DFT results

| formula | space group | theory | remark | result |
|---|---|---|---|---|
| Cs2KRbAu2P2 | Pm, #6 | HISS+SOC | - | volume of the conventional unit cell 260.8 Å³; number of formula units Z 1 |
| lead tin mercury selenide PbSn2HgSe4 | P2/m, #10 | r²SCAN | - | volume of the conventional unit cell (Z = 1) 215.0 Å³ |
| C15 ScIr2 | - | GGA-PBE | - | volume of the conventional unit cell (24 atoms) 405.6 Å³ |
| Ge3Sn3C4 | R3m | SevenNet-l3i5 (machine-learned potential) | doubtful: it relaxed to a cell whose proportions differ from the given one's by over 8% | volume of the conventional unit cell (hexagonal axes) 483.2 Å³; number of atoms in the cell 30 |
| CaAu5Ge2 | Immm | MACE-MPA-0 (machine-learned potential) | - | volume of the conventional unit cell 329.6 Å³; number of atoms in the cell 16 |
| Au3Cd4 | I-43d | r²SCAN | - | volume of the conventional unit cell 573.2 Å³; number of atoms in the cell 28 |
| InB4N2Sb3 | R3m | rev-vdW-DF2 | - | volume of the conventional unit cell (hexagonal axes, 30 atoms) 459.2 Å³ |
| ZrNbSnS6 | P3m1 | r2SCAN+rVV10 | - | volume of the conventional unit cell (9 atoms) 195.5 Å³ |
| C22H17N | C2, #5 | r2SCAN+D3(BJ) | - | volume of the conventional unit cell 746.0 Å³; number of atoms in the cell 80 |
| TmHfN2 | R-3m | GGA-PBEsol | - | volume of the conventional unit cell (hexagonal axes) 146.8 Å³; number of formula units Z 3; volume per atom 12.23 Å³ |
| Ac2Cu | R-3m | GGA-PBE | - | volume of the conventional unit cell (hexagonal axes, 18 atoms) 646.0 Å³; volume per atom 35.89 Å³ |
| KCuZrTe3 | Cmcm | r2SCAN+rVV10 | - | volume of the conventional unit cell (Z = 4) 692.9 Å³; volume per atom 28.87 Å³ |
| Cs2HgCl2F2 | I4/mmm, #139 | r2SCAN+rVV10 | - | volume of the conventional unit cell (14 atoms) 374.8 Å³ |
| B1 calcium monoselenide | - | GGA-PBEsol | - | volume of the conventional unit cell (8 atoms) 202.1 Å³ |
| monoclinic copper germanium sulphide | - | r²SCAN | - | volume of the conventional unit cell 438.7 Å³; number of formula units Z 4; volume per atom 18.28 Å³ |
| Ru-Co-Mn-Ni compound Ru4Co2MnNi | Amm2, #38 | GGA-PBEsol | - | volume of the conventional unit cell 188.4 Å³; number of atoms in the cell 16 |
| Rb2H4TeO6 | C2/c, #15 | r2SCAN+rVV10 | - | volume of the conventional unit cell 717.6 Å³; number of atoms in the cell 52 |
| CdI2-type magnesium diiodide | - | CHGNet 0.3.0+D3(BJ) (machine-learned potential) | - | volume of the conventional unit cell 99.44 Å³; number of atoms in the cell 3 |
| Co-Cu compound CoCu7 | Fm-3m, #225 | GGA-PBEsol | not the ground state | volume of the conventional unit cell (32 atoms) 357.7 Å³; volume per atom 11.18 Å³ |
| zirconium copper aluminum telluride Zr5CuAlTe2 | Cmc21, #36 | r2SCAN+rVV10 | - | volume of the conventional unit cell (36 atoms) 769.3 Å³ |
| LiAsSe2 | R3m, #160 | HSE | - | volume of the conventional unit cell (hexagonal axes, Z = 3) 250.6 Å³ |
| hafnium cobalt germanide HfCoGe | P-62m, #189 | SevenNet-l3i5 (machine-learned potential) | - | volume of the conventional unit cell (9 atoms) 136.9 Å³ |
| hexagonal close-packed aluminium | - | PET-OMAD-S (machine-learned potential) | - | volume of the conventional unit cell (2 atoms) 32.57 Å³ |
| barium strontium titanium oxide Ba2SrTi3O9 | Amm2, #38 | SevenNet-l3i5 (machine-learned potential) | - | volume of the conventional unit cell 394.2 Å³; number of formula units Z 2 |
| Na2MoO3(SeO3) | P213 | r2SCAN+U | - | volume of the conventional unit cell 579.6 Å³; number of formula units Z 4 |
| Ti-V-Ir compound Ti2VIr | Fm-3m, #225 | LAK | doubtful | volume of the conventional unit cell 248.5 Å³; number of formula units Z 4 |
| manganese monoboride (MnB) | Cmcm, #63 | PET-OMat-S (machine-learned potential) | - | volume of the conventional unit cell (8 atoms) 66.55 Å³ |
| C10H4P2S2 | P21/c, #14 | r2SCAN+D3(BJ) | - | volume of the conventional unit cell 420.0 Å³; number of atoms in the cell 36 |
| Fe2Se3S | P21, #4 | r2SCAN+rVV10 | - | volume of the conventional unit cell 181.6 Å³; number of formula units Z 2 |
| iridium nickel germanide IrNiGe2 | Pmn21, #31 | GGA-PBE | - | volume of the conventional unit cell (8 atoms) 119.8 Å³ |
| Mg-In compound Mg5In4 | I4/mmm, #139 | r²SCAN | - | volume of the conventional unit cell (18 atoms) 412.4 Å³ |
| Mg-Y compound Mg2Y | Fd-3m, #227 | mBEEF | - | volume of the conventional unit cell (24 atoms) 624.5 Å³ |